Fe2WO6 in Pbcn, gap: own, wavelength: 365, period: 100, width: 30, height: 150 | r²SCAN+U, with independent particles | n (film, λ = 365 nm): 3.16 | k (film, λ = 365 nm): 1.02
W₃S₅Te in Cm, monoclinic | HSE06+D3(BJ) | calculated smallest direct gap: 1.652 eV
D022-Al₃Mg in I4/mmm, tetragonal | r²SCAN+rVV10 | atomic volume: 17.3 Å³ per atom
PtZn₂O₄ in Imma, orthorhombic | r²SCAN shifted to the HSE06 gap | refractive index in the long-wavelength limit: 2.23 | clamped-ion dielectric permittivity ε(∞): 4.96 | n at 589 nm: 2.31 | long-wavelength birefringence: 0.133 | refractive-index anisotropy at 589 nm: 0.141 | direct optical absorption onset E_onset at 1 μm⁻¹: 3.45 eV